{"compound": "Sr3P6O6N8", "space_group": "P-3, #147", "system": "substitutional Er on the Sr site (Er_Sr), Wyckoff position 1a (0, 0, 0)", "method": "r²SCAN with HSE06 band edges", "remark": "4f levels left out", "transition level ε(1+/1−) measured from the VBM [eV]": 3.50, "transition level ε(1+/1−) measured down from the CBM [eV]": 2.51, "transition level ε(1−/3−) measured from the VBM [eV]": 3.97}
{"compound": "Ga2TeS2", "space_group": "Cc", "system": "F on Te's site", "method": "HSE", "transition level ε(1+/1−) measured from the VBM [eV]": 1.48, "transition level ε(1+/1−) measured down from the CBM [eV]": 1.04}
{"compound": "SnZrF6", "space_group": "P2/c, #13", "system": "substitutional Al on the Zr site (Al_Zr)", "method": "r²SCAN+rVV10 with HSE06 band edges", "remark": "further charges may be stable", "transition level ε(0/1−) measured from the VBM [eV]": 1.56, "transition level ε(0/1−) measured down from the CBM [eV]": 3.47}
{"compound": "zinc-blende BeS", "space_group": "F-43m", "system": "P on S's site", "method": "r²SCAN with HSE06 band edges", "transition level ε(0/1−) measured from the VBM [eV]": 1.71, "transition level ε(0/1−) measured down from the CBM [eV]": 2.38}
{"compound": "brannerite-type V2ZnO6", "system": "substitutional Ho on the Zn site (Ho_Zn)", "method": "r²SCAN with HSE06 band edges", "remark": "further charges may be stable; 4f levels left out", "transition level ε(1+/0) measured from the VBM [eV]": 2.77, "transition level ε(1+/0) measured down from the CBM [eV]": 1.04}
{"compound": "CdSiAsP", "space_group": "Cc", "system": "As on Si's site", "method": "r²SCAN with HSE06 band edges", "transition level ε(1+/0) measured from the VBM [eV]": 1.15, "transition level ε(1+/0) measured down from the CBM [eV]": 0.67, "transition level ε(0/1−) measured from the VBM [eV]": 1.49, "transition level ε(0/1−) measured down from the CBM [eV]": 0.33}
{"compound": "ZnCu2SiSe2S2", "space_group": "C2, #5", "system": "substitutional N on the Se site (N_Se)", "method": "HSE", "remark": "further charges may be stable", "transition level ε(0/1−) measured from the VBM [eV]": 0.38, "transition level ε(0/1−) measured down from the CBM [eV]": 1.68}
{"compound": "SnCdAg2S4", "space_group": "Pc, #7", "system": "interstitial H atom (H_i)", "method": "HSE", "transition level ε(1+/1−) measured from the VBM [eV]": 1.42, "transition level ε(1+/1−) measured down from the CBM [eV]": 0.16}
{"compound": "alpha-V2Mg2O7", "space_group": "P2_1/c, #14", "system": "interstitial H atom (H_i)", "method": "HSE", "transition level ε(1+/0) measured from the VBM [eV]": 2.47, "transition level ε(1+/0) measured down from the CBM [eV]": 2.31}
{"compound": "GaPSeS3", "space_group": "P1, #1", "system": "substitutional Fe on the Ga site (Fe_Ga)", "method": "r²SCAN with HSE06 band edges", "remark": "further charges may be stable", "transition level ε(1+/0) measured from the VBM [eV]": 0.21, "transition level ε(1+/0) measured down from the CBM [eV]": 2.92, "transition level ε(0/1−) measured from the VBM [eV]": 1.47, "transition level ε(0/1−) measured down from the CBM [eV]": 1.67}
{"compound": "Tb3ONSe2", "space_group": "C2/m, #12", "system": "Tb vacancy defect (Vac_Tb), 4i site at (0.19, 0, 0.68)", "method": "DD-RSH-CAM", "remark": "4f levels left out", "transition level ε(3+/1+) measured from the VBM [eV]": 0.68, "transition level ε(3+/1+) measured down from the CBM [eV]": 2.61, "transition level ε(2−/3−) measured from the VBM [eV]": 1.72, "transition level ε(2−/3−) measured down from the CBM [eV]": 1.56}
{"compound": "rhombohedral GeTe", "system": "Ge vacancy defect (Vac_Ge)", "method": "r²SCAN+rVV10 with HSE06 band edges", "transition level ε(0/1−) measured from the VBM [eV]": 0.00, "transition level ε(0/1−) measured down from the CBM [eV]": 0.72, "transition level ε(1−/2−) measured from the VBM [eV]": 0.00, "transition level ε(1−/2−) measured down from the CBM [eV]": 0.72}
{"compound": "MgBa2C6O6N6", "space_group": "R-3, #148", "system": "O vacancy defect (Vac_O)", "method": "DD-RSH-CAM", "remark": "further charges may be stable", "transition level ε(2+/1+) measured from the VBM [eV]": 1.34, "transition level ε(2+/1+) measured down from the CBM [eV]": 6.02, "transition level ε(1+/0) measured from the VBM [eV]": 3.28, "transition level ε(1+/0) measured down from the CBM [eV]": 4.08, "transition level ε(0/1−) measured from the VBM [eV]": 6.41, "transition level ε(0/1−) measured down from the CBM [eV]": 0.94}
{"compound": "GaCdAsS", "space_group": "R3m, #160", "system": "Ga vacancy defect (Vac_Ga)", "method": "r²SCAN with HSE06 band edges", "transition level ε(3+/1+) measured from the VBM [eV]": 0.52, "transition level ε(3+/1+) measured down from the CBM [eV]": 0.87, "transition level ε(2−/3−) measured from the VBM [eV]": 1.26, "transition level ε(2−/3−) measured down from the CBM [eV]": 0.12}
{"compound": "Sr2PO3N", "space_group": "Pnma", "system": "Sr vacancy, site 4c at 0.16 0.25 0.58", "method": "r²SCAN with HSE06 band edges", "transition level ε(1−/2−) measured from the VBM [eV]": 1.58, "transition level ε(1−/2−) measured down from the CBM [eV]": 3.67}
{"compound": "h-BN", "system": "Mg–C defect pair (Mg_B–C_N)", "method": "r²SCAN", "remark": "C_N–Mg_B(-1) has rearranged away from the named sites; C_N–Mg_B(-2) has rearranged away from the named sites", "transition level ε(1−/2−) measured from the VBM [eV]": 2.33}
{"compound": "Cd2ZnSe2S", "space_group": "Cmc21", "system": "F on S's site", "method": "HSE", "remark": "further charges may be stable", "transition level ε(1+/1−) measured from the VBM [eV]": 1.97, "transition level ε(1+/1−) measured down from the CBM [eV]": 0.06}
{"compound": "SnGa2MgAs4", "space_group": "I-42m, #121", "system": "substitutional Al on the Sn site (Al_Sn)", "method": "r²SCAN+rVV10 with HSE06 band edges", "transition level ε(0/1−) measured from the VBM [eV]": 0.03, "transition level ε(0/1−) measured down from the CBM [eV]": 1.14}
{"compound": "SrZn2As2", "space_group": "P-3m1", "system": "interstitial H", "method": "r²SCAN with HSE06 band edges", "transition level ε(1+/1−) measured from the VBM [eV]": 0.41, "transition level ε(1+/1−) measured down from the CBM [eV]": 0.73}
{"compound": "GeSb4S7", "space_group": "P2_1/m, #11", "system": "substitutional N on the S site (N_S), Wyck. 2e, frac. coords [0.26, 0.25, 0.46]", "method": "HSE", "transition level ε(1+/1−) measured from the VBM [eV]": 0.62, "transition level ε(1+/1−) measured down from the CBM [eV]": 1.00}
{"compound": "AgBS2", "space_group": "R3c, #161", "system": "interstitial H atom (H_i)", "method": "r²SCAN with HSE06 band edges", "transition level ε(1+/1−) measured from the VBM [eV]": 1.18, "transition level ε(1+/1−) measured down from the CBM [eV]": 1.85}
{"compound": "InScO3", "space_group": "R-3, #148", "system": "Sc interstitial (Sc_i)", "method": "r²SCAN with HSE06 band edges", "remark": "further charges may be stable", "transition level ε(3+/2+) measured from the VBM [eV]": 3.86, "transition level ε(3+/2+) measured down from the CBM [eV]": 1.01, "transition level ε(2+/1+) measured from the VBM [eV]": 4.63, "transition level ε(2+/1+) measured down from the CBM [eV]": 0.25}
{"compound": "ZrY2CaO6", "space_group": "R3, #146", "system": "substitutional Al on the Zr site (Al_Zr)", "method": "r²SCAN with HSE06 band edges", "remark": "further charges may be stable", "transition level ε(0/1−) measured from the VBM [eV]": 1.58, "transition level ε(0/1−) measured down from the CBM [eV]": 4.65}
{"compound": "CdRb2Cl4", "space_group": "I4/mmm, #139", "system": "interstitial H atom (H_i)", "method": "HSE", "transition level ε(1+/1−) measured from the VBM [eV]": 3.32, "transition level ε(1+/1−) measured down from the CBM [eV]": 1.26}